DFT results

crystal  symmetry  method  result
Mg-Zr-Ir compound Mg₂ZrIr₃  Cmmm  r2SCAN+SOC  conventional cell volume (Z = 4) 377.9 Å³; volume per atom 15.75 Å³
Pd5InSn  R3m  PET-MAD-S 1.6 (machine-learned potential)  conventional cell volume (hexagonal axes) 367.6 Å³; number of atoms in the cell 21
Ga₄NP₂As  Pmm2  AM05  conventional cell volume (Z = 1) 145.6 Å³
Ti3C2  P-3m1  TM  conventional cell volume 59.74 Å³; number of formula units Z 1
Cs2ZnCl5  P4/mmm  SevenNet-l3i5 (machine-learned potential)  conventional cell volume 283.2 Å³; number of atoms in the cell 8
Ti6Ga2Se  Fm-3m  r²SCAN  conventional cell volume (Z = 4) 638.6 Å³
mercury nickel oxide HgNi₄O₅  P6₃/mmc  r2SCAN+U  conventional cell volume 209.6 Å³; number of atoms in the cell 20
titanium dioxide (TiO₂)  C2/c  PET-MAD-S 1.6 (machine-learned potential)  conventional cell volume (Z = 16) 775.0 Å³
Sn₃SiGe₄  P-43m  PET-OMAD-S (machine-learned potential)  conventional cell volume (8 atoms) 212.1 Å³
AlBN₂  P3m1  MACE-MPA-0 (machine-learned potential)  conventional cell volume (4 atoms) 33.14 Å³
magnesium cadmium selenide MgCdSe₂  Pmn2₁  HSE06  conventional cell volume 204.7 Å³; number of atoms in the cell 8
gallium indium sulfide GaInS₂  R3m  MACE-MPA-0 (machine-learned potential)  conventional cell volume (hexagonal axes) 271.7 Å³; number of formula units Z 3; volume per atom 22.64 Å³